Task: estimate the r2SCAN+rVV10 result for tetragonal KIn4As3Se2 (space group P-4m2, No. 115) (elements: metals).
Answer: energy of the cheapest swap of two unlike atoms 2.94 eV